Within r²SCAN, CuF6Ir (P-1, #2) (temperature: 300 K) is found to have a phonon thermal conductivity in the a direction inside one 100 nm grain of 4.5 W/(m K), a κL along b in a single 100 nm grain of 2.6 W/(m K) and a lattice thermal conductivity along the c axis within a single 100 nm grain of 5.5 W/(m K).